{"compound": "CrB-type CoY", "space_group": "No. 63", "system": "(010) facet, slab: large", "method": "RPBE", "RPBE adsorption energy of C [eV]": 1.73, "RPBE adsorption energy of O [eV]": -1.83, "ΔE_C* − ΔE_O* (RPBE) [eV]": 3.56}
{"compound": "Mg2TiRh5B2", "space_group": "P4/mbm", "system": "(210) surface, ending in Rh (out of Rh2B2) over Mg, Mg, TiRh3, Mg, Mg, Rh2B2 and Rh", "method": "r²SCAN", "work function [eV]": 4.08}
{"compound": "tetragonal MgNa2H4", "space_group": "No. 139", "method": "HSE", "bulk modulus [GPa]": 32}
{"compound": "orthorhombic AlZn2O2N", "space_group": "No. 36", "system": "electron carriers", "method": "r2SCAN + spin-orbit coupling", "S at carrier concentration 1e+18 cm⁻³ and T = 900 K [uV/K]": -474, "S at carrier concentration 1e+19 cm⁻³ and T = 900 K [uV/K]": -280, "S at carrier concentration 1e+20 cm⁻³ and T = 900 K [uV/K]": -113}
{"compound": "3R-molybdenum sulfoselenide", "system": "substitutional F impurity at the S site (FS)", "method": "r2SCAN+rVV10 with HSE06 band edges", "zero-phonon transition energy for hole capture by the q = 0 defect [eV]": 0.78, "relaxation energy for hole capture in charge state 0 [eV]": 0.35, "mean energy of the phonons coupled to hole capture by a centre of charge 0 [meV]": 22, "lower bound on the Huang–Rhys factor S for hole capture in charge state 0": 16.0, "classical energy barrier for hole capture by multiphonon emission at charge 0 [eV]": 0.14, "photoluminescence peak energy for radiative recombination of a valence-band hole with the defect in charge state 0 [eV]": 0.44}
{"compound": "cubic Al20V2Ca", "space_group": "No. 227", "method": "r²SCAN", "average Bader charge of Ca [e]": 1.25, "average Bader charge of V [e]": -0.36, "average Bader charge of Al [e]": -0.03}
{"compound": "K6AgF12", "space_group": "R-3", "method": "r²SCAN", "K 3p PDOS per atom integrated over occupied states": 6.0, "barycentre of the filled part of the K 3p band referenced to the valence band edge Ev [eV]": -10.73, "Ag 4d PDOS per atom integrated over occupied states": 8.9, "barycentre of the filled part of the Ag 4d band referenced to the valence band edge Ev [eV]": -3.39, "F 2p PDOS per atom integrated over occupied states": 5.6, "barycentre of the filled part of the F 2p band referenced to the valence band edge Ev [eV]": -2.41}
{"compound": "orthorhombic La2SrGeN4", "space_group": "No. 63", "method": "r²SCAN", "calculated lowest direct bandgap [eV]": 1.15}
{"compound": "Mg4PdPt2", "space_group": "R-3m", "method": "r²SCAN", "ε2 at 3 eV excluding the intraband (Drude) term": 7.5, "ε2 at 5 eV excluding the intraband (Drude) term": 3.6}
{"compound": "monoclinic CuSe2O4As2F12", "space_group": "No. 5", "method": "r²SCAN", "electron DOS mass mde [m0]": 11, "conduction band effective density of states Nc at 300 K [per cm³]": 9.3e+20, "energy separation to the next conduction band of the same spin [eV]": 0.18, "separation between Ec↑ and Ec↓ [eV]": 0.91, "valence band DOS mass [m0]": 13, "valence band effective density of states Nv at 300 K [per cm³]": 1.2e+21}
{"compound": "α-Al2O3", "space_group": "R-3c", "system": "Si on Al's site next to a vacancy of Al", "method": "PBE0", "remark": "Si_Al–v_Al(+2) can rearrange into a lower defect; the host may rearrange around Si_Al–v_Al(+2); Si_Al–v_Al can rearrange into a lower defect; the host may rearrange around v_Al(+1); v_Al can rearrange into a lower defect", "pairing energy (Si_Al^{+1} + V_Al^{+1} → (Si_Al–V_Al)^{+2}, isolated defects minus complex) [eV]": 0.10}
{"compound": "B2 AlRe", "system": "keeping the MnAl lattice", "method": "r²SCAN", "bulk modulus [GPa]": 245}